Computed values

formula	symmetry	method	result
zinc-blende GaSb	F-43m	PET-OMat-S (machine-learned potential)	cell volume V (Z = 4) 240.1 Å³; volume per atom 30.01 Å³
CaThBr6	C2/m, #12	r2SCAN+D3(BJ)	unit-cell volume 570.4 Å³; number of formula units Z 2; volume per atom 35.65 Å³